Task: estimate the DFT (r2SCAN) result for wurtzite LaN.
Answer: mh (∥ ab) 1.7 m_0 and hole effective mass along [001] 1.2 m_0

Q: What does DFT (r2SCAN) give for magnesium plutonium oxide (MgPu₂O₈) (C2/m, monoclinic)?
A: The hole effective mass along [010] is 4.6 m_0 and the m*h (∥ [101]) is 10 m_0.

Q: What does DFT (r2SCAN) give for Na4ThW4O16 (I41/a)?
A: The mh (∥ ab) is 18 m_0 and the hole effective mass along [001] is 10 m_0.

Q: What does r2SCAN+rVV10 give for C₁₀H₁₂N₄OS (P1̄, triclinic)?
A: The hole effective mass at 9° from [11̄0] is 2.4 m_0 and the hole effective mass at 14° from [110] is 19 m_0.

Q: What does DFT (r2SCAN) give for strontium aluminum fluoride (SrAlF₅) (P2₁2₁2₁, orthorhombic)?
A: The hole effective mass along a is 4.8 m_0, the hole effective mass along [010] is 9.5 m_0 and the hole effective mass along [001] is 15 m_0.

Task: estimate the r2SCAN+U+rVV10 result for Rb3TiCl6 (C2/c).
Answer: hole effective mass along [001] 16 m_0 and hole effective mass along [010] 18 m_0

Task: estimate the DFT (r2SCAN) result for K3Sr2SbO6 (C2/m).
Answer: valence-band hole effective mass at an angle of 3° to a 3.1 m_0, hole effective mass along [010] 3.8 m_0 and hole effective mass at 3° from the normal to the ab plane 18 m_0

Q: What does r2SCAN+rVV10 give for potassium thallium indium bromide (KTl₂InBr₄) (P2/m, monoclinic)?
A: The hole effective mass at 7° from the a* axis is 0.36 m_0 and the mh* perpendicular to that direction is 0.37 m_0.

Q: What does DFT (r2SCAN) give for lanthanum zinc tin oxide (La₂ZnSnO₆) (R3̄, rhombohedral)?
A: The mh (∥ ab) is 1.5 m_0 and the hole effective mass along [001] is 1.1 m_0.

Q: What does DFT (r2SCAN) give for cesium potassium magnesium hydride (Cs₂KMg₂H₇) (I4/mmm, tetragonal)?
A: The mh (∥ ab) is 0.82 m_0 and the hole effective mass along [001] is 6.0 m_0.

Q: What does r2SCAN+rVV10 give for strontium bismuth selenide (SrBi₂Se₄) (Cmcm, orthorhombic)?
A: The hole effective mass along [001] is 0.29 m_0, the hole effective mass along a is 1.4 m_0 and the hole effective mass along [010] is 1.4 m_0.

Q: What does r2SCAN+rVV10 give for C₁₄H₁₂N₂NiO₂ (P2₁/c, monoclinic)?
A: The hole effective mass along [010] is 25 m_0 and the hole effective mass perpendicular to the ab plane is 36 m_0.